Simulation summary

At the r2SCAN level, CaPr2Cu4P4 (P-3m1) shows a unit cell volume (11 atoms) of 204.8 Å³.
At the r2SCAN level, α-quartz-type GaAsO4 (P3121) shows a unit cell volume of 247.5 Å³, a number of atoms in the cell of 18 and a volume per atom of 13.75 Å³.
At the r2SCAN level, CsGdO2 (P63/mmc) shows a unit cell volume (8 atoms) of 152.6 Å³ and a volume per atom of 19.08 Å³.
According to r²SCAN+rVV10, MoSSe (Pmn2₁, #31) has a unit cell volume of 237.7 Å³ and a number of formula units Z of 4.
At the r2SCAN level, AlB5N6 (P3m1) shows a unit cell volume of 79.63 Å³, a number of atoms in the cell of 12 and a volume per atom of 6.636 Å³.
According to PET-MAD-S 1.6 (machine-learned potential), SrScS₂Cl (C2/m, #12) has a unit cell volume (20 atoms) of 527.6 Å³ and a volume per atom of 26.38 Å³.
According to LAK, HoAu₃ (Pmmn, #59) has a unit cell volume of 169.5 Å³ and a number of formula units Z of 2.
According to r²SCAN+D3(BJ), CaMgAsCl (R3̄m, #166) has a unit cell volume (hexagonal axes) of 580.9 Å³, a number of formula units Z of 6 and a volume per atom of 24.20 Å³.
At the PBEsol level, Ti₂Nb₂VN₅ (I4mm, #107) shows a unit cell volume (20 atoms) of 193.9 Å³.
At the r²SCAN+rVV10 level, NaSn₂O₂F₅ (C2/m, #12) shows a unit cell volume of 325.8 Å³ and a number of formula units Z of 2.
According to PBEsol, InGaAl₂Se₆ (P3̄m1, #164) has a unit cell volume of 234.9 Å³ and a number of formula units Z of 1.
According to PBEsol, Li3AuS2 (R32) (remark: doubtful) has a unit cell volume (hexagonal axes) of 390.3 Å³, a number of atoms in the cell of 18 and a volume per atom of 21.68 Å³.
At the PBEsol level, B₂NP (P4̄m2, #115) shows a unit cell volume (Z = 2) of 68.20 Å³ and a volume per atom of 8.524 Å³.
According to SevenNet-l3i5 (machine-learned potential), FePdPt₂ (P4/mmm, #123) has a unit cell volume of 59.18 Å³ and a number of formula units Z of 1.
According to PBE+U, TiSiO4 (Pmma) has a unit cell volume (Z = 2) of 250.4 Å³.
According to PBEsol, Ba2Bi3 (Immm) has a unit cell volume (10 atoms) of 378.3 Å³ and a volume per atom of 37.83 Å³.